Simulation summary

Task: estimate the MACE-MPA-0 (machine-learned potential) result for B5Al3PSb7 (space group Pmm2).
Answer: volume 21.1 Å³/atom

Task: estimate the r²SCAN+U result for Mg2Mo3O8 (space group P63mc).
Answer: thermal expansion at 300 K (a) 5.3 ppm/K, thermal expansion at 300 K (b) 5.3 ppm/K and thermal expansion at 300 K (c) 6.7 ppm/K